At the DFT-HSE06 level, KNaP3 (potassium sodium phosphide) [#69] shows a calculated least direct gap of 1.23 eV.